Simulation summary

Hf3S4Te2 (space group P3m1, #156)
functional: rev-vdW-DF2
volume of the conventional unit cell: 220.3 Å³
number of atoms in the cell: 9

Pd4SeS7 (space group P3m1)
functional: r²SCAN+D3(BJ)
unit cell volume: 212.2 Å³
number of formula units Z: 1
volume per atom: 17.68 Å³

Ti2Pd5 (space group C2/c)
functional: MEAM (force field)
unit cell volume: 420.7 Å³
number of formula units Z: 4
volume per atom: 15.03 Å³

Ta2NbWS6 (space group R3, #146)
functional: PET-OMAD-S (machine-learned potential)
cell volume V (hexagonal axes, 30 atoms): 511.2 Å³
volume per atom: 17.04 Å³

Sc5GaN6 (space group P-6m2)
functional: DFT-r2SCAN
volume of the conventional unit cell: 157.3 Å³
number of atoms in the cell: 12

W3S8O (space group Cmmm, #65)
functional: r²SCAN+SOC
unit cell volume (24 atoms): 630.6 Å³

YCuSi (space group P4/nmm, #129)
functional: optB88-vdW
conventional cell volume: 110.9 Å³
number of atoms in the cell: 6

NbNiCu2 (space group P4mm, #99)
functional: r²SCAN-L
unit cell volume: 52.25 Å³
number of formula units Z: 1

TlCuO2 (space group P63/mmc)
functional: AM05
conventional cell volume (Z = 2): 123.1 Å³

Sc5Ga3 (space group P63/mcm)
functional: BEEF-vdW
unit cell volume: 339.4 Å³
number of formula units Z: 2

Ba2Nd2Cd2H (space group I-4)
functional: DFT-PBEsol
volume of the unit cell (Z = 4): 858.5 Å³

Ca2CoZnO2S2 (space group P3m1, #156)
functional: DFT-r2SCAN
cell volume V (8 atoms): 136.4 Å³
volume per atom: 17.05 Å³